DFT results

Within PBEsol, harmonic, LuPtSn (Pnma) (element: Sn) is found to have a ratio of the lowest phonon gap's upper edge to its lower (1 if there is no gap) by PBEsol of 1.18, a zero-point energy by PBEsol of 20.4 meV per atom, a vibrational entropy at 298 K by PBEsol of 131.7 J/(mol K), a mean frequency of Sn's vibrations by PBEsol of 146 cm⁻¹, a mean force constant of Sn by PBEsol of 168 N/m and a root-mean-square displacement of Sn along one axis at 0 K by PBEsol of 0.0354 Å.
Within PBEsol, harmonic, BaLuRu4Ge4 (P4/mmm) (element: Lu) is found to have a ratio of the lowest phonon gap's upper edge to its lower (1 if there is no gap) by PBEsol of 1, a zero-point energy by PBEsol of 31.5 meV per atom, a vibrational entropy at 298 K by PBEsol of 344 J/(mol K), a harmonic heat capacity at 298 K by PBEsol of 233 J/(mol K), a mean frequency of Lu's vibrations by PBEsol of 65 cm⁻¹ and a root-mean-square displacement of Lu along one axis at 298 K by PBEsol of 0.104 Å.
Within PBEsol, harmonic, Li2CoF4 (C2/m) is found to have a ratio of the lowest phonon gap's upper edge to its lower (1 if there is no gap) by PBEsol of 1, a zero-point energy by PBEsol of 54.3 meV per atom and a vibrational entropy at 298 K by PBEsol of 155.4 J/(mol K).
Within PBEsol, harmonic, CaPtH6 (F-43m) (element: H) is found to have a ratio of the lowest phonon gap's upper edge to its lower (1 if there is no gap) by PBEsol of 1.7, a zero-point energy by PBEsol of 163.8 meV per atom, a vibrational entropy at 298 K by PBEsol of 109.6 J/(mol K), a harmonic heat capacity at 298 K by PBEsol of 90.4 J/(mol K), a mean frequency of H's vibrations by PBEsol of 1128 cm⁻¹ and a root-mean-square displacement of H along one axis at 298 K by PBEsol of 0.203 Å.
YCuSe2 (P3m1) (element: Cu) was studied in PBEsol, harmonic, where its ratio of the lowest phonon gap's upper edge to its lower (1 if there is no gap) by PBEsol equals 1, its zero-point energy by PBEsol equals 26.3 meV per atom, its vibrational entropy at 298 K by PBEsol equals 148.8 J/(mol K), its harmonic heat capacity at 298 K by PBEsol equals 95.6 J/(mol K), its mean frequency of Cu's vibrations by PBEsol equals 124 cm⁻¹ and its root-mean-square displacement of Cu along one axis at 298 K by PBEsol equals 0.112 Å.
Within PBEsol, harmonic, PbGeTeO6 (P312) (element: Te) is found to have a ratio of the lowest phonon gap's upper edge to its lower (1 if there is no gap) by PBEsol of 1.03, a zero-point energy by PBEsol of 67.4 meV per atom, a vibrational entropy at 298 K by PBEsol of 188.1 J/(mol K), a harmonic heat capacity at 298 K by PBEsol of 169.2 J/(mol K), a mean frequency of Te's vibrations by PBEsol of 245 cm⁻¹ and a root-mean-square displacement of Te along one axis at 298 K by PBEsol of 0.067 Å.
Within PBEsol, harmonic, BaCa2Bi2 (P-3m1) (element: Ca) is found to have a ratio of the lowest phonon gap's upper edge to its lower (1 if there is no gap) by PBEsol of 1.29, a zero-point energy by PBEsol of 18.7 meV per atom, a vibrational entropy at 298 K by PBEsol of 235.0 J/(mol K), a mean frequency of Ca's vibrations by PBEsol of 152 cm⁻¹, a mean force constant of Ca by PBEsol of 58 N/m and a root-mean-square displacement of Ca along one axis at 0 K by PBEsol of 0.0568 Å.
Within PBEsol, harmonic, ilmenite-type NiMnO3 is found to have a ratio of the lowest phonon gap's upper edge to its lower (1 if there is no gap) by PBEsol of 1.03, a zero-point energy by PBEsol of 74.6 meV per atom, a vibrational entropy at 298 K by PBEsol of 74.0 J/(mol K) and a harmonic heat capacity at 298 K by PBEsol of 90.5 J/(mol K).
Within PBEsol, harmonic, Y5Ge3 (P63/mcm) is found to have a ratio of the lowest phonon gap's upper edge to its lower (1 if there is no gap) by PBEsol of 1, a zero-point energy by PBEsol of 25.1 meV per atom and a vibrational entropy at 298 K by PBEsol of 301.6 J/(mol K).
BaCa2Sb2 (P-3m1) was studied in PBEsol, harmonic, where its ratio of the lowest phonon gap's upper edge to its lower (1 if there is no gap) by PBEsol equals 1.16, its zero-point energy by PBEsol equals 21.2 meV per atom and its vibrational entropy at 298 K by PBEsol equals 216.0 J/(mol K).
Within PBEsol, harmonic, RbAuBr3 (I4/mmm) is found to have a ratio of the lowest phonon gap's upper edge to its lower (1 if there is no gap) by PBEsol of 1.19, a zero-point energy by PBEsol of 14.6 meV per atom, a vibrational entropy at 298 K by PBEsol of 285.5 J/(mol K) and a harmonic heat capacity at 298 K by PBEsol of 122.5 J/(mol K).
HfPdAu2 (Pmmn) (element: Au) was studied in PBEsol, harmonic, where its ratio of the lowest phonon gap's upper edge to its lower (1 if there is no gap) by PBEsol equals 1, its zero-point energy by PBEsol equals 21.1 meV per atom, its vibrational entropy at 298 K by PBEsol equals 166.4 J/(mol K), its mean frequency of Au's vibrations by PBEsol equals 104 cm⁻¹, its mean force constant of Au by PBEsol equals 139 N/m and its root-mean-square displacement of Au along one axis at 0 K by PBEsol equals 0.0305 Å.
Within PBEsol, harmonic, LuNbC2 (R-3m) is found to have a ratio of the lowest phonon gap's upper edge to its lower (1 if there is no gap) by PBEsol of 1.48, a zero-point energy by PBEsol of 67.2 meV per atom and a vibrational entropy at 298 K by PBEsol of 75.6 J/(mol K).
Within PBEsol, harmonic, RbCuSe (P63/mmc) (element: Cu) is found to have a ratio of the lowest phonon gap's upper edge to its lower (1 if there is no gap) by PBEsol of 1.2, a zero-point energy by PBEsol of 20.9 meV per atom, a vibrational entropy at 298 K by PBEsol of 129.9 J/(mol K), a harmonic heat capacity at 298 K by PBEsol of 72.6 J/(mol K), a mean frequency of Cu's vibrations by PBEsol of 128 cm⁻¹ and a root-mean-square displacement of Cu along one axis at 298 K by PBEsol of 0.115 Å.
CsAc2CuSe3S (Cmcm) (element: Cu) was studied in PBEsol, harmonic, where its ratio of the lowest phonon gap's upper edge to its lower (1 if there is no gap) by PBEsol equals 1.09, its zero-point energy by PBEsol equals 20.9 meV per atom, its vibrational entropy at 298 K by PBEsol equals 353.6 J/(mol K), its mean frequency of Cu's vibrations by PBEsol equals 93 cm⁻¹, its mean force constant of Cu by PBEsol equals 39 N/m and its root-mean-square displacement of Cu along one axis at 0 K by PBEsol equals 0.0591 Å.
Within PBEsol, harmonic, CuPdPtS3 (P-4m2) (element: Cu) is found to have a ratio of the lowest phonon gap's upper edge to its lower (1 if there is no gap) by PBEsol of 1.36, a zero-point energy by PBEsol of 43.3 meV per atom, a vibrational entropy at 298 K by PBEsol of 172.2 J/(mol K), a harmonic heat capacity at 298 K by PBEsol of 132.0 J/(mol K), a mean frequency of Cu's vibrations by PBEsol of 154 cm⁻¹ and a root-mean-square displacement of Cu along one axis at 298 K by PBEsol of 0.111 Å.
Within PBEsol, harmonic, Ir2ZnAl (P4/mmm) (element: Zn) is found to have a ratio of the lowest phonon gap's upper edge to its lower (1 if there is no gap) by PBEsol of 1.15, a zero-point energy by PBEsol of 36.3 meV per atom, a vibrational entropy at 298 K by PBEsol of 122.4 J/(mol K), a mean frequency of Zn's vibrations by PBEsol of 202 cm⁻¹, a mean force constant of Zn by PBEsol of 165 N/m and a root-mean-square displacement of Zn along one axis at 0 K by PBEsol of 0.0376 Å.
Th2HgTe (Fm-3m) (element: Te) was studied in PBEsol, harmonic, where its ratio of the lowest phonon gap's upper edge to its lower (1 if there is no gap) by PBEsol equals 1, its zero-point energy by PBEsol equals 14.2 meV per atom, its vibrational entropy at 298 K by PBEsol equals 213.2 J/(mol K), its harmonic heat capacity at 298 K by PBEsol equals 98.4 J/(mol K), its mean frequency of Te's vibrations by PBEsol equals 100 cm⁻¹ and its root-mean-square displacement of Te along one axis at 298 K by PBEsol equals 0.139 Å.
BaAg2S2 (P-3m1) (element: Ag) was studied in PBEsol, harmonic, where its ratio of the lowest phonon gap's upper edge to its lower (1 if there is no gap) by PBEsol equals 1.37, its zero-point energy by PBEsol equals 24.2 meV per atom, its vibrational entropy at 298 K by PBEsol equals 209.0 J/(mol K), its mean frequency of Ag's vibrations by PBEsol equals 67 cm⁻¹, its mean force constant of Ag by PBEsol equals 35 N/m and its root-mean-square displacement of Ag along one axis at 0 K by PBEsol equals 0.0512 Å.
LiTlO2 (Pmc21) was studied in PBEsol, harmonic, where its ratio of the lowest phonon gap's upper edge to its lower (1 if there is no gap) by PBEsol equals 1.39, its zero-point energy by PBEsol equals 57.4 meV per atom, its vibrational entropy at 298 K by PBEsol equals 97.6 J/(mol K) and its harmonic heat capacity at 298 K by PBEsol equals 80.4 J/(mol K).
Ta6BeSn2 (P-62m) (element: Sn) was studied in PBEsol, harmonic, where its ratio of the lowest phonon gap's upper edge to its lower (1 if there is no gap) by PBEsol equals 1.05, its zero-point energy by PBEsol equals 34.8 meV per atom, its vibrational entropy at 298 K by PBEsol equals 304.2 J/(mol K), its mean frequency of Sn's vibrations by PBEsol equals 154 cm⁻¹, its mean force constant of Sn by PBEsol equals 179 N/m and its root-mean-square displacement of Sn along one axis at 0 K by PBEsol equals 0.0325 Å.
SrRh2Cu3 (P6/mmm) (element: Sr) was studied in PBEsol, harmonic, where its ratio of the lowest phonon gap's upper edge to its lower (1 if there is no gap) by PBEsol equals 1, its zero-point energy by PBEsol equals 28.9 meV per atom, its vibrational entropy at 298 K by PBEsol equals 208.8 J/(mol K), its harmonic heat capacity at 298 K by PBEsol equals 142.2 J/(mol K), its mean frequency of Sr's vibrations by PBEsol equals 123 cm⁻¹ and its root-mean-square displacement of Sr along one axis at 298 K by PBEsol equals 0.092 Å.
Within PBEsol, harmonic, LiCo2Ge (Fm-3m) is found to have a ratio of the lowest phonon gap's upper edge to its lower (1 if there is no gap) by PBEsol of 1.76, a zero-point energy by PBEsol of 51.9 meV per atom and a vibrational entropy at 298 K by PBEsol of 91.2 J/(mol K).
Th2Au2Cd (P4/mbm) (element: Au) was studied in PBEsol, harmonic, where its ratio of the lowest phonon gap's upper edge to its lower (1 if there is no gap) by PBEsol equals 1, its zero-point energy by PBEsol equals 15.3 meV per atom, its vibrational entropy at 298 K by PBEsol equals 250.0 J/(mol K), its mean frequency of Au's vibrations by PBEsol equals 85 cm⁻¹, its mean force constant of Au by PBEsol equals 95 N/m and its root-mean-square displacement of Au along one axis at 0 K by PBEsol equals 0.0342 Å.
Within PBEsol, harmonic, CsK2Zn3As3 (P-62m) (element: K) is found to have a ratio of the lowest phonon gap's upper edge to its lower (1 if there is no gap) by PBEsol of 1.04, a zero-point energy by PBEsol of 22.9 meV per atom, a vibrational entropy at 298 K by PBEsol of 377.1 J/(mol K), a mean frequency of K's vibrations by PBEsol of 94 cm⁻¹, a mean force constant of K by PBEsol of 21 N/m and a root-mean-square displacement of K along one axis at 0 K by PBEsol of 0.0692 Å.
SrCdBiH (P3m1) (element: Sr) was studied in PBEsol, harmonic, where its ratio of the lowest phonon gap's upper edge to its lower (1 if there is no gap) by PBEsol equals 1.25, its zero-point energy by PBEsol equals 46.6 meV per atom, its vibrational entropy at 298 K by PBEsol equals 157.2 J/(mol K), its mean frequency of Sr's vibrations by PBEsol equals 85 cm⁻¹, its mean force constant of Sr by PBEsol equals 42 N/m and its root-mean-square displacement of Sr along one axis at 0 K by PBEsol equals 0.0519 Å.
Li8Cu2O5 (I4/m) was studied in PBEsol, harmonic, where its ratio of the lowest phonon gap's upper edge to its lower (1 if there is no gap) by PBEsol equals 1, its zero-point energy by PBEsol equals 69.2 meV per atom, its vibrational entropy at 298 K by PBEsol equals 243 J/(mol K) and its harmonic heat capacity at 298 K by PBEsol equals 284 J/(mol K).
Within PBEsol, harmonic, Sc2Se3 (R-3) is found to have a ratio of the lowest phonon gap's upper edge to its lower (1 if there is no gap) by PBEsol of 1, a zero-point energy by PBEsol of 30.0 meV per atom and a vibrational entropy at 298 K by PBEsol of 171.5 J/(mol K).
Within PBEsol, harmonic, WNiIr2 (Cmcm) (element: Ni) is found to have a ratio of the lowest phonon gap's upper edge to its lower (1 if there is no gap) by PBEsol of 1, a zero-point energy by PBEsol of 29.7 meV per atom, a vibrational entropy at 298 K by PBEsol of 134.0 J/(mol K), a mean frequency of Ni's vibrations by PBEsol of 207 cm⁻¹, a mean force constant of Ni by PBEsol of 152 N/m and a root-mean-square displacement of Ni along one axis at 0 K by PBEsol of 0.0382 Å.
ThAu2Si2 (I4/mmm) (element: Au) was studied in PBEsol, harmonic, where its ratio of the lowest phonon gap's upper edge to its lower (1 if there is no gap) by PBEsol equals 1.65, its zero-point energy by PBEsol equals 29.8 meV per atom, its vibrational entropy at 298 K by PBEsol equals 196.0 J/(mol K), its mean frequency of Au's vibrations by PBEsol equals 76 cm⁻¹, its mean force constant of Au by PBEsol equals 90 N/m and its root-mean-square displacement of Au along one axis at 0 K by PBEsol equals 0.0368 Å.
Ta2Sn (Pnma) (element: Sn) was studied in PBEsol, harmonic, where its ratio of the lowest phonon gap's upper edge to its lower (1 if there is no gap) by PBEsol equals 1, its zero-point energy by PBEsol equals 25.5 meV per atom, its vibrational entropy at 298 K by PBEsol equals 111.3 J/(mol K), its mean frequency of Sn's vibrations by PBEsol equals 157 cm⁻¹, its mean force constant of Sn by PBEsol equals 184 N/m and its root-mean-square displacement of Sn along one axis at 0 K by PBEsol equals 0.0321 Å.
Within PBEsol, harmonic, In2Si2O7 (C2/m) is found to have a ratio of the lowest phonon gap's upper edge to its lower (1 if there is no gap) by PBEsol of 1.02, a zero-point energy by PBEsol of 82.1 meV per atom and a vibrational entropy at 298 K by PBEsol of 191 J/(mol K).